Within r2SCAN meta-GGA, MgGaSi in Pnma is found to have an energy above hull of 137 meV/atom, a cohesive energy of 3.06 eV/atom, a states at Fermi level of 0.26 per eV per atom, an unenhanced Sommerfeld coefficient of 1.83 mJ/(mol K²) and a density of 3.78 g/cm³.
Within r2SCAN meta-GGA, Y3Ag2Zn in P4/mmm, tetragonal is found to have an energy above hull of 0.0 meV/atom, a cohesive energy of 3.61 eV/atom, a states at Fermi level of 0.63 per eV per atom, an unenhanced Sommerfeld coefficient of 8.88 mJ/(mol K²) and a density of 6.48 g/cm³.
Within r2SCAN meta-GGA, BaPd2SnS4 in I-42m, tetragonal is found to have an energy above hull of 111 meV/atom, a cohesive energy of 4.07 eV/atom, a states at Fermi level of 0.22 per eV per atom, an unenhanced Sommerfeld coefficient of 4.08 mJ/(mol K²), a density of 5.41 g/cm³ and a formation energy with spin-orbit coupling of -0.898 eV/atom.
Within r2SCAN meta-GGA, ScTiAg4Al2 in P4/mmm is found to have an energy above hull of 90 meV/atom, a cohesive energy of 3.63 eV/atom, a states at Fermi level of 0.30 per eV per atom, an unenhanced Sommerfeld coefficient of 5.68 mJ/(mol K²) and a density of 7.06 g/cm³.
Within r2SCAN meta-GGA, Na6HgF12 in R-3, rhombohedral is found to have an energy above hull of 51 meV/atom, a cohesive energy of 3.03 eV/atom, a states at Fermi level of 0.50 per eV per atom, an unenhanced Sommerfeld coefficient of 22.2 mJ/(mol K²), a density of 3.57 g/cm³ and a formation energy with spin-orbit coupling of -2.118 eV/atom.
Within r2SCAN meta-GGA, ScZr3Sn2C2 in P3m1, trigonal is found to have an energy above hull of 24 meV/atom, a cohesive energy of 6.22 eV/atom, a states at Fermi level of 0.36 per eV per atom, an unenhanced Sommerfeld coefficient of 6.72 mJ/(mol K²), a density of 6.65 g/cm³ and a formation energy with spin-orbit coupling of -0.864 eV/atom.
Within r2SCAN meta-GGA, LaPd2SbAs in P4/nmm, tetragonal is found to have an energy above hull of 0.0 meV/atom, a cohesive energy of 4.52 eV/atom, a states at Fermi level of 0.32 per eV per atom, an unenhanced Sommerfeld coefficient of 3.70 mJ/(mol K²), a density of 8.53 g/cm³ and a formation energy with spin-orbit coupling of -1.008 eV/atom.
Within r2SCAN meta-GGA, Ca5Ga2Ge5 in C2/m is found to have an energy above hull of 115 meV/atom, a cohesive energy of 3.53 eV/atom, a states at Fermi level of 0.32 per eV per atom, an unenhanced Sommerfeld coefficient of 9.1 mJ/(mol K²) and a density of 4.09 g/cm³.